DFT results

[r2SCAN] Ga5CoYb in P4/mmm: modulus of rigidity (G) = 64.0 GPa, E-modulus = 156 GPa, Poisson's ratio σ = 0.22, density = 8.33 g/cm3, bulk modulus under hydrostatic loading = 92.5 GPa, A^U = 0.08
[r²SCAN+U] Fe3(PO4)2(OH)2 in P21/c: modulus of rigidity (G) = 50.4 GPa, E-modulus = 130 GPa, Poisson's ratio σ = 0.29, density = 3.63 g/cm3, bulk modulus under hydrostatic loading = 102 GPa, A^U = 0.51; vs experiment: density = 3.6 g/cm³ (barbosalite)
[r²SCAN+U] FeZnSiO4 in Cmcm: modulus of rigidity (G) = 59.0 GPa, E-modulus = 157 GPa, Poisson's ratio σ = 0.33, density = 4.73 g/cm3, bulk modulus under hydrostatic loading = 152 GPa, A^U = 0.74
[r²SCAN+U] TiF3 in C2/c: modulus of rigidity (G) = 23.3 GPa, E-modulus = 47.8 GPa, Poisson's ratio σ = 0.02, density = 3.15 g/cm3, bulk modulus under hydrostatic loading = 10.6 GPa, A^U = 5.6; vs experiment: TiF3 (R-3c): density = 2.98 g/cm³
[r2SCAN] HfMgNa2O4 in P2/m: modulus of rigidity (G) = 76 GPa, E-modulus = 185 GPa
[r2SCAN] Rh2SrGe2 in I4/mmm: modulus of rigidity (G) = 59.6 GPa, E-modulus = 147 GPa, Poisson's ratio σ = 0.23, density = 7.64 g/cm3, bulk modulus under hydrostatic loading = 84.3 GPa, A^U = 0.65
[r2SCAN] Ga2Au2ZrSc in P-6m2: modulus of rigidity (G) = 56.1 GPa, E-modulus = 146 GPa, Poisson's ratio σ = 0.30, density = 10.1 g/cm3, bulk modulus under hydrostatic loading = 115 GPa, A^U = 0.25
[r2SCAN] CuAuF4 in P-1: modulus of rigidity (G) = 17.5 GPa, E-modulus = 45.6 GPa, Poisson's ratio σ = 0.30, density = 6.66 g/cm3, bulk modulus under hydrostatic loading = 28.3 GPa, A^U = 2.8
[r2SCAN] Cr2V2C3 in R-3m: modulus of rigidity (G) = 156 GPa, E-modulus = 379 GPa
[r2SCAN] Pb2Pd3S2 in R-3m: modulus of rigidity (G) = 23.1 GPa, E-modulus = 62.1 GPa, Poisson's ratio σ = 0.35, density = 9.09 g/cm3, bulk modulus under hydrostatic loading = 65.3 GPa, A^U = 0.43; vs experiment: Pb2Pd3S2 (laflammeite, monoclinic): density = 9.41 g/cm³ (natural mineral, calculated from X-ray cell)
[r²SCAN+rVV10] C4H14N2O6S2Zn in C2/c: modulus of rigidity (G) = 6.5 GPa, E-modulus = 17.8 GPa, Poisson's ratio σ = 0.38, density = 1.86 g/cm3, bulk modulus under hydrostatic loading = 21.4 GPa, A^U = 5.2
[r2SCAN] Ca2Pt3ZnSi4 in P-4m2: modulus of rigidity (G) = 43.9 GPa, E-modulus = 118 GPa, Poisson's ratio σ = 0.34, density = 8.04 g/cm3, bulk modulus under hydrostatic loading = 125 GPa, A^U = 0.45
[r²SCAN+rVV10] MgSiS3 in P21/m: modulus of rigidity (G) = 17.6 GPa, E-modulus = 43.3 GPa, Poisson's ratio σ = 0.23, density = 2.30 g/cm3, bulk modulus under hydrostatic loading = 21.9 GPa, A^U = 4.9
[r2SCAN] Sc3IrO in Cmcm: modulus of rigidity (G) = 55.3 GPa, E-modulus = 146 GPa, Poisson's ratio σ = 0.32, density = 7.07 g/cm3, bulk modulus under hydrostatic loading = 131 GPa, A^U = 0.47
[r2SCAN] NiCa26O27 in Fm-3m: modulus of rigidity (G) = 81 GPa, E-modulus = 198 GPa
[r2SCAN] Mn3ReAs4 in Pm: modulus of rigidity (G) = 53 GPa, E-modulus = 134 GPa
[r2SCAN] Ca5Ge3H in I4/mcm: modulus of rigidity (G) = 33.1 GPa, E-modulus = 79.9 GPa, Poisson's ratio σ = 0.21, density = 3.24 g/cm3, bulk modulus under hydrostatic loading = 45.4 GPa, A^U = 0.27
[r2SCAN] AlIr4Mg2Si3 in P-4m2: modulus of rigidity (G) = 54.6 GPa, E-modulus = 148 GPa, Poisson's ratio σ = 0.36, density = 9.69 g/cm3, bulk modulus under hydrostatic loading = 175 GPa, A^U = 0.80
[r²SCAN+U+rVV10] CdI2-type TiCl2: modulus of rigidity (G) = 12.1 GPa, E-modulus = 30.5 GPa, Poisson's ratio σ = 0.27, density = 2.86 g/cm3, bulk modulus under hydrostatic loading = 19.9 GPa, A^U = 2.1; vs experiment: density = 3.13 g/cm³ (C6)
[r2SCAN] SrPbSe2O8 in I-4: modulus of rigidity (G) = 23 GPa, E-modulus = 64 GPa
[r²SCAN+rVV10] BeSeO4 in I-4: modulus of rigidity (G) = 30 GPa, E-modulus = 70 GPa
[r²SCAN+rVV10] Cs2Pt3Se4 in Fmmm: modulus of rigidity (G) = 10.6 GPa, E-modulus = 28.2 GPa, Poisson's ratio σ = 0.33, density = 7.56 g/cm3, bulk modulus under hydrostatic loading = 23.8 GPa, A^U = 2.3
[r²SCAN+U] CrP2O7 in P21: modulus of rigidity (G) = 46 GPa, E-modulus = 112 GPa
[r²SCAN+rVV10] SnI4O12 in P-1: modulus of rigidity (G) = 19.9 GPa, E-modulus = 51.6 GPa, Poisson's ratio σ = 0.30, density = 5.21 g/cm3, bulk modulus under hydrostatic loading = 40.6 GPa, A^U = 4.5
[r²SCAN+U] Rh2Ga2FeCu3O9 in P-6m2: modulus of rigidity (G) = 52 GPa, E-modulus = 143 GPa
[r2SCAN] TiHf4Sc3N8 in R-3m: modulus of rigidity (G) = 187 GPa, E-modulus = 448 GPa, Poisson's ratio σ = 0.20, density = 9.31 g/cm3, bulk modulus under hydrostatic loading = 249 GPa, A^U = 0.02
[r2SCAN] ZnTiHf2 in P4/mmm: modulus of rigidity (G) = 37.8 GPa, E-modulus = 102 GPa, Poisson's ratio σ = 0.35, density = 10.2 g/cm3, bulk modulus under hydrostatic loading = 112 GPa, A^U = 5.2
[r²SCAN+rVV10] CrLiP2S6 in C2/c: modulus of rigidity (G) = 17.5 GPa, E-modulus = 42.8 GPa, Poisson's ratio σ = 0.22, density = 2.55 g/cm3, bulk modulus under hydrostatic loading = 20.9 GPa, A^U = 3.5
[r2SCAN] LaMnSiN in P4/nmm: modulus of rigidity (G) = 71.4 GPa, E-modulus = 175 GPa, Poisson's ratio σ = 0.23, density = 6.05 g/cm3, bulk modulus under hydrostatic loading = 104 GPa, A^U = 0.52
[r2SCAN] Ga2ZnPt3 in P4/mmm: modulus of rigidity (G) = 35 GPa, E-modulus = 100 GPa
[r2SCAN] TaVSi2As2 in P4mm: modulus of rigidity (G) = 114 GPa, E-modulus = 277 GPa, Poisson's ratio σ = 0.22, density = 7.98 g/cm3, bulk modulus under hydrostatic loading = 162 GPa, A^U = 0.16
[r²SCAN+rVV10] MgInF5 in C2/c: modulus of rigidity (G) = 41 GPa, E-modulus = 108 GPa